Computed values

rhombohedral Al4CuYGe2 (R-3m) | BEEF-vdW | volume of the conventional unit cell (hexagonal axes) 460.2 Å³ | number of formula units Z 3 | volume per atom 19.17 Å³
orthorhombic Al8EuCa (Cmmm) | PBE | volume of the conventional unit cell 423.1 Å³ | number of atoms in the cell 20
rhombohedral InRh (R-3m) | PBEsol | volume of the conventional unit cell (hexagonal axes) 97.41 Å³ | number of formula units Z 3 | volume per atom 16.23 Å³
HfIn2 (I41/amd) | SevenNet-l3i5 (machine-learned potential) | volume of the conventional unit cell 532.4 Å³ | number of formula units Z 8